Compound	Space group	Method	Unit cell volume (6 atoms) [Å³]	Volume per atom [Å³]
Rh<sub>2</sub>YMgGe<sub>2</sub>	P-3m1, no. 164	DFT (LDA)	99.82	16.64